Computed values

At the r2SCAN+rVV10 level, InSb (111)A/rhombohedral Al2O3 (0001) shows an interfacial work of separation of 0.901 J m-2 and a d_min (film–substrate) of 2.39 angstrom.
At the r2SCAN with HSE06 band edges level, Ru_C in Si2(CN2)N2 (Aea2) (in equilibrium with the competing phases the host would decompose into) shows a formation energy at the VBM for charge state +2 of 2.84 eV, a formation energy at the VBM for charge state +1 of 3.04 eV, a formation energy at the VBM for charge state 0 of 5.22 eV, a formation energy at the VBM for charge state -1 of 7.81 eV, a formation energy at the VBM for charge state -2 of 12.18 eV and a formation energy at the VBM for charge state -3 of 17.15 eV.
At the DFT (r2SCAN) level, ZrTi2Ni9 (R-3m) shows a ρa(300 K) of 25 micro-ohm cm and a c-axis resistivity at 300 K of 19 micro-ohm cm.
According to DFT (r2SCAN), Ce2PtGa (Amm2) has a Vzz at the Ga nucleus of -1.49 ×10²¹ V/m², an unsigned quadrupole coupling constant (QCC) of Ga of 6.17 MHz and a maximum gallium nuclear quadrupole resonance (NQR) frequency of 3.14 MHz.
According to r2SCAN with spin–orbit coupling, BaGaSnH (P3m1) (remark: The undoped crystal's own electrons and holes change the coefficient by 10 μV/K or more up to 10¹⁸ per cm³ at 600 K and up to 10¹⁹ at 900 K, and the second set's often at heavier doping and lower temperature too. Those values hang on the gap, and on giving electrons and holes the same relaxation time. r2SCAN usually makes a gap too narrow. HSE06 gives these bands a gap of 0.69 eV) has a thermopower S (undoped, a direction, 300 K) of -303 μV/K, a thermopower S (undoped, a direction, 600 K) of -189 μV/K, a thermopower S (undoped, a direction, 900 K) of -142 μV/K, an undoped thermopower at 300 K with ∇T along c of -326 μV/K, an undoped thermopower at 600 K with ∇T along c of -181 μV/K and an undoped thermopower at 900 K with ∇T along c of -188 μV/K.
According to hybrid DFT (HSE06), Ba3Al2As4 (C2/c) has a calculated Eg of 1.62 eV.
According to r2SCAN with HSE06 band edges, H_i in ordered Ge0.4375Si0.5625 (Pm) (at the chemical potential limit most favorable to the defect) has a formation energy at the VBM for charge state +1 of 1.73 eV, a formation energy at the VBM for charge state 0 of 2.44 eV and a formation energy at the VBM for charge state -1 of 2.72 eV.
At the DFT (r2SCAN) level, Na2CoMn2S6 (C2/m) shows an electron occupation of the 3d subshell per cobalt atom of 7.6, an occupied Co 3d band center relative to the Fermi level of -2.23 eV, an electron occupation of the 3d subshell per manganese atom of 5.2, an occupied Mn 3d band center relative to the Fermi level of -3.89 eV, an electron occupation of the 3p subshell per sulfur atom of 4.8 and an occupied S 3p band center relative to the Fermi level of -3.65 eV.
According to DFT (r2SCAN), Ag4GeP10 (R3m) has a plasma energy ħω_p of 1.47 eV, a Fermi velocity vF (rms) of 5.22 ×10⁵ m/s, a resistivity–mean free path product (ρλ) of 126 ×10⁻¹⁶ Ω m², a minimum plasma energy ħω_p of 1.29 eV, a Drude plasma energy (maximum over directions) of 1.55 eV and an electrical resistivity times electron mean free path (ρ·λ) for transport along the best axis of 111 ×10⁻¹⁶ Ω m².
At the DFT (r2SCAN) level, RbAu3Se2 (P-3m1) shows a calculated Eg of 1.82 eV.
At the DFT (r2SCAN) level, HfZrGe (I4/mmm) shows a mean Bader effective charge QB of Hf of 0.57 e, a mean Bader effective charge QB of Zr of 1.35 e and a mean Bader effective charge QB of Ge of -1.91 e.
According to DFT (r2SCAN), IrZnGe (P4/nmm) has an ε′(633 nm) of 8.8 and an imaginary part of the dielectric function at 633 nm of 14.
At the DFT-PBEsol level, BaCaSbH (P-6m2) shows a volume per atom of 27.3 Å^3/atom.
At the r2SCAN+U level, Mg14CoFeO16 (P4/mmm) shows a shear modulus G of 122 GPa, a modulus of elasticity of 296 GPa, a Poisson's ratio (μ) of 0.21, a crystallographic density Dx of 3.93 g/cm3, a bulk modulus under hydrostatic loading of 169 GPa and a universal anisotropic index of 0.12.
According to WC, SrMg3SnN4 (Cm) (+2.25% biaxial strain in the (001) plane) has a calculated smallest direct gap of 1.056 eV.
At the DFT (r2SCAN) level, Y3Rh3Ga8 (Immm) shows a superconducting transition temperature for μ* = 0.10 of 2.9 K and a superconducting transition temperature for μ* = 0.16 of 1.1 K.
According to r2SCAN+rVV10 with HSE06 band edges, Mg on Li's site in Li2Ba2SbAs (P-6m2) (site 1d at 1/3 2/3 0.5, in the growth that favours it most) (remark: further charges may be stable) has a defect formation energy at mid-gap of 0.17 eV.
According to DFT (r2SCAN), Na4MgF6 (R-3c) has an energy above hull (E_hull) of 52 meV/atom, a cohesive energy of 4.18 eV/atom and a crystallographic density Dx of 2.88 g/cm3.
At the DFT (r2SCAN) level, Zn4S2SeTe (Pm) (+0.8% axial strain in the [100] direction) shows a lowest zone-center optical phonon frequency (negative if imaginary) of 50.36 cm^-1, an average high-frequency dielectric constant of 6.261 and an orientationally averaged refractive index in the long-wavelength limit of 2.502.
According to HSE06+D3(BJ), ZrTiSe2Te2 (P3m1) has a lowest zone-center optical phonon frequency (negative if imaginary) of 35.75 cm^-1.
According to r2SCAN+rVV10, Al (100)/Ba5Sb4 (001), coincidence cell 2 (remark: this method failed a lab check: work of separation) has an interfacial work of separation of 0.731 J m-2.
According to r2SCAN+U, CrPaSb2O8 (Cmmm) has a Vzz at the Cr nucleus of -0.61 ×10²¹ V/m², a η of the EFG at Cr of 0.17, an unsigned quadrupole coupling constant (QCC) of Cr of 2.20 MHz, a maximum chromium nuclear quadrupole resonance (NQR) frequency of 1.10 MHz, a Vzz at the Sb nucleus of -4.87 ×10²¹ V/m² and a η of the EFG at Sb of 0.77.
According to DFT (r2SCAN), Nb12GaSn3 (Pmmm) has a current spin polarisation (positive for majority spin) of 0.00 %, a minimum plasma frequency over all directions of 2.98 eV, an intraband plasma frequency maximised over crystal directions of 3.09 eV, an electron mean free path–resistivity product λρ_0 of 12.2 10⁻¹⁶ Ω m², a best-axis resistivity scaling figure of merit ρ0 × λ of 11.7 10⁻¹⁶ Ω m² and a resistivity–mean free path product along the least favorable axis of 12.6 10⁻¹⁶ Ω m².
At the DFT (r2SCAN) level, MgInSi (P2_1/m) shows a bare intraband plasma frequency ħω_p of 5.00 eV, a smallest principal value of unscreened ħω_p of 2.52 eV, a lowest plasmon frequency of 13.03 eV, an αs (opaque sample) of 38 %, a visible light transmittance of a 10 nm film of 20 % and a width of the energy range where the principal components of Re ε differ in sign of 0.21 eV.
According to r2SCANh, Sn2Ge2SSe7 (Pm) has a calculated width of the largest electronic gap close to EF of 0.802 eV and a calculated HOMO-LUMO energy gap ΔEHL of 0.802 eV.
According to DFT (r2SCAN), ZrNb4Mo (C2/m) (remark: metallic, and in good metals electrons carry most of the heat) has a Pugh ratio (K/G) of 5.22, a P-wave velocity VP of 4.94 km s⁻¹, a shear-wave speed cs of 1.93 km s⁻¹, an average acoustic velocity of 2.19 km s⁻¹, a Debye temperature (ΘD) of 247 K and a theoretical minimum κL of 0.71 W/(m K).
At the DFT (r2SCAN) level, Fe2VS4 (Cm) shows a spacing between the uppermost valence band and the next one of like spin of 0.01 eV.
At the DFT (r2SCAN) level, ordered SrGa0.5Al1.5 (Pmm2) shows a mean Bader effective charge QB of Sr of 1.37 e, a mean Bader effective charge QB of Ga of -1.94 e and a mean Bader effective charge QB of Al of -0.27 e.
According to DFT (r2SCAN), Cs2HgPdF6 (I4/mmm) has an electron occupation of the 2p subshell per fluorine atom of 5.7 and an occupied F 2p band center relative to the valence band maximum of -4.12 eV.
According to r2SCAN+rVV10, a-Sn12Ge29Si9Te50 (remark: a learned potential made the glass) has a mass density ρm of 5.36 g/cm3.
According to DFT (r2SCAN), La2Co14B (P4_2/mnm) has an avg. Bader vol. (La) of 20.1 Å^3, an avg. Bader vol. (Co) of 12.4 Å^3 and an avg. Bader vol. (B) of 8.8 Å^3.
According to DFT (r2SCAN), Ti4GaPN2 (P-6m2) has a CIE L* of 79, a CIELAB a* of -2, a CIELAB b* of 0.00 and a chroma C* of 2.